{"formula": "orthorhombic MgPm₂O₄", "sg": "Pbam", "xc": "DFT (r2SCAN)", "remark": "4f moments left out", "net moment m per formula unit [μ_B]": 0.00}